NiAgPd₂Al₂ (P3m1) was studied in DFT (r2SCAN), where its formation energy equals -0.52 eV/atom. Within DFT (r2SCAN), ZrNiAs (P6̄m2) is found to have a colour CIELAB (L*) of 73, a colour CIELAB (a*) of -1, a colour CIELAB (b*) of 2 and a colour CIELAB (C*) of 2. A dilute Al solute in Sr₃Ir₄Ga₄ (I4̄3m) was studied in DFT (r2SCAN) (remark: it replaces Ga), where its heat of solution at saturation equals 0.40 eV and its change of volume equals 0.2 Å³ per solute atom. Within r²SCAN with HSE06 band edges, Ba vacancy in BaGe2 (Pnma) (site 4c at 0.01 0.25 0.19, in the growth that favours it most) (remark: further charges may be stable) is found to have a formation energy with Fermi level at valence band top (charge -2) of 2.79 eV. Within DFT (r2SCAN), Fe2CoSn3 (Cmmm) is found to have a volume of 18.2 Å³/atom. Within hybrid DFT (HSE06), TaOIBrCl (C2/m) is found to have a calculated least direct gap of 2.34 eV, a calculated band gap with spin-orbit coupling of 2.26 eV and a calculated least direct gap with spin-orbit coupling of 2.26 eV. Within hybrid DFT (HSE06), Pb2Ge2STe3 (R3m) is found to have a lowest optical phonon at the zone centre (negative if imaginary) of 29.55 cm⁻¹. Within r²SCAN+rVV10, amorphous Hf38Zr29La21Al12 oxide (remark: a learned potential made the glass) is found to have a Cahill-Pohl minimum thermal conductivity at 300 K of 0.90 W/(m K), a Cahill-Pohl minimum thermal conductivity at high temperature of 1.0 W/(m K), a longitudinal speed of sound of 4.96 km/s and a transverse speed of sound of 2.56 km/s. CsSc16Te20 (P-6m2) was studied in DFT-PBEsol, where its density equals 4.96 g/cm³, its energy above competing phases equals 37 meV/atom and its states at Fermi level equals 0.36 per eV per atom. alpha-stannous oxide (-3% [110] uniaxial strain, lateral dimensions fixed) was studied in optB88-vdW, where its energy relative to the unstrained cell equals 8.706 meV/atom and its uniaxial stress, positive in tension equals -4.923 GPa. Within r²SCAN+U, NiO (nickel monoxide) (P6₃/mmc) is found to have a magnetisation of 0.00 T and a lead of parallel spins over the best other order of -102 meV per magnetic atom. MnAuZn₂ (F4̄3m) was studied in r²SCAN with spin–orbit coupling, where its orbital moments (spins along a, Mn) equals 0.003 μB and its orbital moments (spins along a, Au) equals 0.024 μB. Within DFT (r2SCAN), TcCo₂Ga₄ (R3̄m) is found to have a density of 8.56 g/cm³, an energy above competing phases of 80 meV/atom, a cohesive energy of 3.99 eV/atom and a states at Fermi level of 0.40 per eV per atom. Mo-Si-Ta glass (32 at.% Si and 18 at.% Ta, balance Mo) was studied in DFT (r2SCAN) (remark: a learned potential made the glass; this method failed its lab check), where its total thermal conductivity (100 K) equals 1.82 W/(m K), its total thermal conductivity (150 K) equals 2.58 W/(m K), its total thermal conductivity (200 K) equals 3.30 W/(m K), its total thermal conductivity (250 K) equals 4.01 W/(m K), its total thermal conductivity (400 K) equals 6.15 W/(m K) and its total thermal conductivity (500 K) equals 7.63 W/(m K). A substitutional magnesium impurity at the zinc site next to a gallium-site vacancy in InGaZnO₄ (indium gallium zinc oxide) (P2/m) (chemically ordered alloy) was studied in hybrid DFT (HSE06) (remark: the host may rearrange around Mg_Zn–v_Ga(0); the host may rearrange around v_Ga(0); v_Ga can rearrange into a lower defect), where its binding energy (positive if they attract) (Mg_Zn(0) + v_Ga(0) → Mg_Zn–v_Ga(0)) equals 0.07 eV. Within DFT (r2SCAN), the (0 0 1) surface plane of BaZn₂Al₂ (I4/mmm) (half a plane of Ba termination above Zn) is found to have a tensile surface stress averaged over directions of 0.4 N/m. The (0001) surface plane of D019 MoCo₃ (P6₃/mmc) (MoCo₃ termination above MoCo₃) was studied in DFT (r2SCAN), where its surface energy equals 2.66 J/m2. Within r²SCAN+rVV10, chalcopyrite cadmium tin diphosphide (I4̄2d) is found to have an elastic constant (C11) of 94.3 GPa, an elastic constant (C12) of 53.6 GPa, an elastic constant (C13) of 54.9 GPa, an elastic constant (C33) of 92.1 GPa, an elastic constant (C44) of 42.9 GPa and an elastic constant (C66) of 41.8 GPa. Within PBE0, a substitutional aluminum impurity at the silicon site next to a substitutional phosphorus impurity at the silicon site in hafnon (hafnium orthosilicate) (remark: Al_Si–P_Si(-2) has rearranged away from the named sites) is found to have a binding energy (positive if they attract) (Al_Si(-1) + P_Si(-1) → Al_Si–P_Si(-2)) of -0.17 eV. The Pb 4f7/2 core level of tetragonal lead monoxide was studied in hybrid DFT (HSE06), where its binding energy from the valence band top equals 135.40 eV. AsSeCl (P3m1) (+1.5% (0001) biaxial strain) was studied in HSE06+D3, where its lowest optical phonon at the zone centre (negative if imaginary) equals 76.70 cm⁻¹. Within r²SCAN+rVV10, I4/mmm NbPd3(001) on P-3m1 Pr2O2S(01-11) is found to have a shortest distance across of 1.98 Å and an interface dipole of 1.81 eV. Within hybrid DFT (HSE06), Na₂AgCl₃ (Immm) (biaxially strained by +2% in the (001) plane, cell otherwise fixed) is found to have a calculated band gap of 3.97 eV. SnSeO (P3m1) was studied in HSE06+D3(BJ), where its density of states within about 0.4 eV of the Fermi level equals 0.103 states/eV per atom.